Crystal, Space group, lab value, Method, Theoretical band gap [eV]
CsBiGeS4, P21/c, CsBiGeS4 (monoclinic): band gap = 2.28 eV, r2SCAN+D3, 2.15